Simulation summary

According to r2SCAN, the 119Sn Mössbauer spectrum of tetragonal Sn$_3$Ni$_{12}$Te [P4/mmm, tetragonal] has an average isomer shift relative to CaSnO$_3$ or SnO$_2$ of 1.39 mm/s. At the r²SCAN+rVV10 level, the 119Sn Mössbauer spectrum of monoclinic IrSn$_3$S$_8$ [C2/m, monoclinic] shows an average isomer shift relative to CaSnO$_3$ or SnO$_2$ of 1.37 mm/s. At the r²SCAN+rVV10 level, the 119Sn Mössbauer spectrum of orthorhombic Sn$_2$GaInS$_5$ [Cmc2$_1$, orthorhombic] shows an average isomer shift relative to CaSnO$_3$ or SnO$_2$ of 3.63 mm/s. At the r2SCAN level, the 119Sn Mössbauer spectrum of rhombohedral Sn$_4$AlPt$_2$ [R$\bar{3}$m, rhombohedral] shows an average isomer shift relative to CaSnO$_3$ or SnO$_2$ of 2.03 mm/s. At the r2SCAN level, the 119Sn Mössbauer spectrum of HfTiSnC [P-6m2] shows an average isomer shift relative to CaSnO$_3$ or SnO$_2$ of 2.02 mm/s. According to r2SCAN, the 119Sn Mössbauer spectrum of tetragonal Sn$_3$ZnPd$_4$La$_2$ [P$\bar{4}$m2, tetragonal] has an average isomer shift relative to CaSnO$_3$ or SnO$_2$ of 1.71 mm/s. According to r²SCAN+rVV10, the 119Sn Mössbauer spectrum of Ag3Sn4Se8 [C2/m] has an average isomer shift relative to CaSnO$_3$ or SnO$_2$ of 2.56 mm/s. At the r2SCAN level, the 119Sn Mössbauer spectrum of monoclinic Sn$_3$RhSr$_3$ [C2/m, monoclinic] shows an average isomer shift relative to CaSnO$_3$ or SnO$_2$ of 1.96 mm/s.